| Formula | Space group | System | Theory | Remark | Result |
|---|---|---|---|---|---|
| Sr2FeIrO6 | P21/c | - | r2SCAN+U | - | energy above hull (E_hull) 0.0 meV/atom; density of states at the Fermi level 0.23 per eV per atom; γ_bare 5.5 mJ/(mol K²); density ρ 7.08 g/cm³; formation energy E_f calculated with spin–orbit coupling (SOC) -2.170 eV/atom |
| trigonal YNi2P2 | P-3m1 | at the lattice parameters of ScNi2P2 | PBEsol+DMFT | - | electronic specific heat coefficient C_el/T 9.835 mJ/(mol K²) |
| orthorhombic Ba2Cu3P4 | Ibam | - | r2SCAN meta-GGA | - | energy above hull (E_hull) 0.0 meV/atom; cohesive energy (E_coh) 3.99 eV/atom; density of states at the Fermi level 0.28 per eV per atom; γ_bare 6.03 mJ/(mol K²); density ρ 5.47 g/cm³ |
| a-Si–Te (18 at.% Si and 82 at.% Te) | - | - | r2SCAN+rVV10 | a learned potential made the glass | vibrational entropy S_vib at room temperature 5.56 k_B per atom; zero-point vibrational energy 24.0 meV/atom |